crystal & symmetry & method & remark & result \\
\hline
Cs2PtCl6 (cesium chloroplatinate) & Fm-3m & TPSS & - & unit-cell volume (36 atoms) 1213 Å³; volume per atom 33.71 Å³ \\
Sc$_3$AlB$_2$N$_6$ & Amm2 & rev-vdW-DF2 & - & unit-cell volume 272.8 Å³; number of formula units Z 2 \\
Mg2Co3O8 & P-1 & r²SCAN+U & - & unit-cell volume (Z = 1) 125.8 Å³; volume per atom 9.680 Å³ \\
MoWN$_2$ (molybdenum tungsten nitride) & P$\bar{6}$m2 & GGA-PBEsol & - & unit-cell volume 45.93 Å³; number of formula units Z 1 \\
VNbO$_4$ (vanadium niobium oxide) & Cmmm & SevenNet-l3i5 (machine-learned potential) & - & unit-cell volume 139.4 Å³; number of formula units Z 2; volume per atom 11.62 Å³ \\
Fe$_2$Rh intermetallic & Fd$\bar{3}$m & r²SCAN & doubtful & unit-cell volume (Z = 8) 305.3 Å³; volume per atom 12.72 Å³ \\
Zr$_2$Te$_3$F$_2$ & P2$_1$ & r²SCAN+rVV10 & - & unit-cell volume (Z = 8) 1434 Å³; volume per atom 25.60 Å³ \\
Cd3Mg2S4Se & Imm2 & SevenNet-l3i5 (machine-learned potential) & - & unit-cell volume 408.3 Å³; number of formula units Z 2 \\